Laboratory data

compound	Sommerfeld coefficient (experimental) [mJ/(mol K²)]
In (tetragonal)	1.76
Nb (bcc)	7.66
UGaRh (P-62m, Fe2P type)	39.9
Ce2Sn5 (from above the ordering temperature)	112